1. CaMg15O16 [Cmmm]: r2SCAN, quasi-harmonic to first order direction-averaged linear expansion coefficient αL(300 K) computed with the r2SCAN functional 11.3 ppm/°C, mean linear CTE (300–1000 K, r2SCAN) 13.5 ppm/°C, average Grüneisen parameter at room temperature (r2SCAN) 1.63, thermal pressure coefficient αK_T at room temperature calculated with r²SCAN 5.25 MPa/K